{"formula": "CdHgSTe", "sg": "P3m1", "xc": "DFT-PBEsol", "volume of the conventional unit cell [Å³]": 117.7, "number of formula units Z": 1, "volume per atom [Å³]": 29.43}
{"formula": "HfZrMoS6", "sg": "P312", "xc": "rev-vdW-DF2", "volume of the conventional unit cell (Z = 1) [Å³]": 181.3, "volume per atom [Å³]": 20.14}
{"formula": "Nb4As3N", "sg": "P63/mmc", "xc": "DFT-r2SCAN", "volume of the conventional unit cell [Å³]": 254.6, "number of formula units Z": 2}
{"formula": "TiReS2Te2", "sg": "P3m1", "xc": "rev-vdW-DF2", "volume of the conventional unit cell [Å³]": 132.2, "number of atoms in the cell": 6}
{"formula": "NiCoSi2", "sg": "P4/mmm", "xc": "DFT-PBEsol", "volume of the conventional unit cell [Å³]": 42.63, "number of formula units Z": 1, "volume per atom [Å³]": 10.66}
{"formula": "SrIn2AsP", "sg": "P63mc", "xc": "r²SCAN+rVV10", "volume of the conventional unit cell [Å³]": 270.6, "number of atoms in the cell": 10, "volume per atom [Å³]": 27.06}
{"formula": "Fr3As2Br9", "sg": "P-3m1", "xc": "r²SCAN+rVV10", "volume of the conventional unit cell (14 atoms) [Å³]": 485.4}
{"formula": "tuite (tricalcium phosphate)", "xc": "DFT-r2SCAN", "volume of the conventional unit cell (hexagonal axes, 39 atoms) [Å³]": 444.2}
{"formula": "lead diselenide", "sg": "Pnnm", "xc": "sX-LDA", "volume of the conventional unit cell [Å³]": 183.1, "number of formula units Z": 2}
{"formula": "Hf2AlN MAX phase", "xc": "DFT-r2SCAN", "volume of the conventional unit cell [Å³]": 125.0, "number of formula units Z": 2}
{"formula": "SrAg2Al2", "sg": "I4/mmm", "xc": "DFT-r2SCAN", "volume of the conventional unit cell [Å³]": 223.0, "number of formula units Z": 2}
{"formula": "CsB2C4", "sg": "P-6m2", "xc": "DFT-r2SCAN", "volume of the conventional unit cell (7 atoms) [Å³]": 130.5}
{"formula": "Sb3InO4Se2", "sg": "Amm2", "xc": "MACE-MPA-0 (machine-learned potential)", "volume of the conventional unit cell (20 atoms) [Å³]": 342.5}
{"formula": "ZrV2H3", "sg": "R-3m", "xc": "DFT-r2SCAN", "volume of the conventional unit cell (hexagonal axes, Z = 6) [Å³]": 345.2}
{"formula": "BiSbSe3", "sg": "R3m", "xc": "PBE+D3(BJ)", "volume of the conventional unit cell (hexagonal axes, 15 atoms) [Å³]": 408.2}
{"formula": "Lu2Al2GaN5", "sg": "R-3m", "xc": "PET-OMAD-S (machine-learned potential)", "volume of the conventional unit cell (hexagonal axes, Z = 3) [Å³]": 308.9, "volume per atom [Å³]": 10.30}